With r2SCAN meta-GGA, we obtain for TaPt2 in Pnma, no. 62 an enthalpy of formation of -0.7 eV atom⁻¹. With HSE06 hybrid DFT, we obtain for Ta4TiC5 in R-3m, no. 166 an enthalpy of formation of -0.8 eV atom⁻¹.